First-principles data

CoLiNa$_{4}$F$_{8}$ (Cmmm, no. 65) by r²SCAN+U -> 3d-projected electron count per Co site in the occupied bands 6.6, DOS-weighted average of E − E$_{VBM}$ over occupied Co 3d states -4.17 eV, 2p-projected electron count per F site in the occupied bands 5.8, DOS-weighted average of E − E$_{VBM}$ over occupied F 2p states -1.58 eV
C$_{15}$H$_{9}$BrN$_{2}$O (P-1, no. 2) by r²SCAN+rVV10 -> 2p-projected electron count per C site in the occupied bands 2.7, DOS-weighted average of E − E$_{VBM}$ over occupied C 2p states -4.82 eV, 1s-projected electron count per H site in the occupied bands 0.7, DOS-weighted average of E − E$_{VBM}$ over occupied H 1s states -5.77 eV, 2p-projected electron count per O site in the occupied bands 4.6, DOS-weighted average of E − E$_{VBM}$ over occupied O 2p states -2.99 eV
CdC$_{2}$O$_{4}$·3H$_{2}$O (P-1, no. 2) by r²SCAN+rVV10 -> 4d-projected electron count per Cd site in the occupied bands 10, DOS-weighted average of E − E$_{VBM}$ over occupied Cd 4d states -5.69 eV, 1s-projected electron count per H site in the occupied bands 0.4, DOS-weighted average of E − E$_{VBM}$ over occupied H 1s states -6.72 eV, 2p-projected electron count per C site in the occupied bands 1.9, DOS-weighted average of E − E$_{VBM}$ over occupied C 2p states -6.19 eV
InSrK$_{2}$As$_{2}$ (Pmc2$_{1}$, no. 26) by r²SCAN+rVV10 -> 3p-projected electron count per K site in the occupied bands 6.0, centroid of the occupied K 3p PDOS (E$_{F}$ = 0) -15.68 eV, 5s-projected electron count per In site in the occupied bands 1.3, centroid of the occupied In 5s PDOS (E$_{F}$ = 0) -5.75 eV, 5p-projected electron count per In site in the occupied bands 2.0, 4s-projected electron count per As site in the occupied bands 1.7
GaFe$_{6}$Ti (P4/mmm, no. 123) by r²SCAN -> 3d-projected electron count per Ti site in the occupied bands 3.0, centroid of the occupied Ti 3d PDOS (E$_{F}$ = 0) -2.36 eV, 3d-projected electron count per Fe site in the occupied bands 6.8, centroid of the occupied Fe 3d PDOS (E$_{F}$ = 0) -2.68 eV, 4s-projected electron count per Ga site in the occupied bands 1.3, centroid of the occupied Ga 4s PDOS (E$_{F}$ = 0) -7.70 eV
SnInAg$_{2}$S$_{4}$ (Pmn2$_{1}$, no. 31) by r²SCAN+rVV10 -> 4d-projected electron count per Ag site in the occupied bands 9.8, centroid of the occupied Ag 4d PDOS (E$_{F}$ = 0) -3.82 eV, 5s-projected electron count per In site in the occupied bands 1.0, centroid of the occupied In 5s PDOS (E$_{F}$ = 0) -7.42 eV, 5p-projected electron count per In site in the occupied bands 1.6, 5s-projected electron count per Sn site in the occupied bands 1.5
C$_{24}$H$_{18}$CuN$_{8}$O$_{2}$ (P-1, no. 2) by r²SCAN+rVV10 -> 3d-projected electron count per Cu site in the occupied bands 9.3, DOS-weighted average of E − E$_{VBM}$ over occupied Cu 3d states -2.33 eV, 2p-projected electron count per C site in the occupied bands 2.7, DOS-weighted average of E − E$_{VBM}$ over occupied C 2p states -5.50 eV, 2p-projected electron count per O site in the occupied bands 4.5, DOS-weighted average of E − E$_{VBM}$ over occupied O 2p states -4.19 eV
NpSr$_{2}$Se$_{4}$ (Pbam, no. 55) by r²SCAN+rVV10 -> 6d-projected electron count per Np site in the occupied bands 2.3, 5f-projected electron count per Np site in the occupied bands 4.0, DOS-weighted average of E − E$_{VBM}$ over occupied Np 5f states -0.61 eV, 4p-projected electron count per Se site in the occupied bands 4.9, DOS-weighted average of E − E$_{VBM}$ over occupied Se 4p states -1.65 eV
PuPdBa$_{2}$O$_{6}$ (R-3, no. 148) by r²SCAN+U -> 5p-projected electron count per Ba site in the occupied bands 5.9, DOS-weighted average of E − E$_{VBM}$ over occupied Ba 5p states -11.75 eV, 4d-projected electron count per Pd site in the occupied bands 7.9, DOS-weighted average of E − E$_{VBM}$ over occupied Pd 4d states -4.18 eV, 6d-projected electron count per Pu site in the occupied bands 1.6, DOS-weighted average of E − E$_{VBM}$ over occupied Pu 6d states -3.82 eV
MnSr$_{3}$Sb$_{2}$O$_{9}$ (P-3m1, no. 164) by r²SCAN+U -> 3d-projected electron count per Mn site in the occupied bands 5.2, centroid of the occupied Mn 3d PDOS (E$_{F}$ = 0) -2.65 eV, 5s-projected electron count per Sb site in the occupied bands 0.6, centroid of the occupied Sb 5s PDOS (E$_{F}$ = 0) -9.98 eV, 5p-projected electron count per Sb site in the occupied bands 1.1, centroid of the occupied Sb 5p PDOS (E$_{F}$ = 0) -6.71 eV
C$_{10}$H$_{18}$N$_{2}$O$_{6}$ (P2$_{1}$, no. 4) by r²SCAN+rVV10 -> 2p-projected electron count per C site in the occupied bands 2.6, DOS-weighted average of E − E$_{VBM}$ over occupied C 2p states -4.68 eV, 1s-projected electron count per H site in the occupied bands 0.6, DOS-weighted average of E − E$_{VBM}$ over occupied H 1s states -5.45 eV, 2p-projected electron count per O site in the occupied bands 4.7, DOS-weighted average of E − E$_{VBM}$ over occupied O 2p states -2.75 eV
Sn$_{3}$AlAu$_{4}$Ba$_{2}$ (P-4m2, no. 115) by r²SCAN -> 5p-projected electron count per Ba site in the occupied bands 6.0, centroid of the occupied Ba 5p PDOS (E$_{F}$ = 0) -13.58 eV, 5d-projected electron count per Au site in the occupied bands 9.7, centroid of the occupied Au 5d PDOS (E$_{F}$ = 0) -4.92 eV, 3p-projected electron count per Al site in the occupied bands 2.4, centroid of the occupied Al 3p PDOS (E$_{F}$ = 0) -2.90 eV
Ra2EuB6O12 (R-3) by r²SCAN -> 5d-projected electron count per Eu site in the occupied bands 0.7, centroid of the occupied Eu 5d PDOS (E$_{F}$ = 0) -7.36 eV, 4f-projected electron count per Eu site in the occupied bands 7.0, 2p-projected electron count per B site in the occupied bands 0.9, centroid of the occupied B 2p PDOS (E$_{F}$ = 0) -9.21 eV
ScMgPt5Si2 (P4/mmm) by r²SCAN -> 3d-projected electron count per Sc site in the occupied bands 1.7, centroid of the occupied Sc 3d PDOS (E$_{F}$ = 0) -2.86 eV, 5d-projected electron count per Pt site in the occupied bands 9.1, centroid of the occupied Pt 5d PDOS (E$_{F}$ = 0) -3.76 eV, 3p-projected electron count per Si site in the occupied bands 3.0, centroid of the occupied Si 3p PDOS (E$_{F}$ = 0) -4.75 eV
ZrAg$_{2}$Rb$_{2}$TeS$_{3}$ (P1, no. 1) by r²SCAN+rVV10 -> 4p-projected electron count per Rb site in the occupied bands 6.0, DOS-weighted average of E − E$_{VBM}$ over occupied Rb 4p states -10.98 eV, 4d-projected electron count per Ag site in the occupied bands 9.8, DOS-weighted average of E − E$_{VBM}$ over occupied Ag 4d states -3.59 eV, 4d-projected electron count per Zr site in the occupied bands 2.9, 5s-projected electron count per Te site in the occupied bands 1.8
In$_{3}$AgY$_{2}$ (Fmmm, no. 69) by r²SCAN -> 5p-projected electron count per In site in the occupied bands 2.3, centroid of the occupied In 5p PDOS (E$_{F}$ = 0) -2.64 eV